Calculated properties

Ca2MgS3 (space group P-3m1) by r2SCAN → theoretical direct band gap 3.81 eV